Simulation summary

According to DFT (r2SCAN), the (103) facet of orthorhombic YCoRu (Imma) has a surface energy γ of 1.95 J m-2.
At the r2SCAN+rVV10 level, the (001) facet of uzonite (As₄S₅) shows a surface energy γ of 0.19 J m-2.
At the r2SCAN+rVV10 level, the (101̄1) facet of hexagonal K₃As (P6₃/mmc) (outermost layer K, subsurface 2 K) shows a surface energy γ of 0.32 J m-2.
At the DFT (r2SCAN) level, the (101̄0) facet of trigonal LaInTeO₆ (P3̄1c) (outermost layer In (out of InTeO₂), subsurface 2 O, TeO₂ (out of InTeO₂) and 2 O) shows a surface energy γ of 1.18 J m-2.
According to r2SCAN+rVV10, the (210) facet of cubic Sc₆Rh₇Al₁₆ (Fm3̄m) has a surface energy γ of 1.99 J m-2.
At the DFT (r2SCAN) level, the (530) surface of WOI4 (I4/m) shows a surface energy γ of 0.06 J m-2.
At the r2SCAN+rVV10 level, the (010) surface of LuTe3 (Cmcm) (ending in 2 Te over Lu) shows a surface energy γ of 0.19 J m-2.
According to MACE-MPA-0 (machine-learned potential), the (100) facet of tetragonal EuCoGe₃ (I4mm) (8.5 Å film) has a surface energy γ of 0.91 J m-2.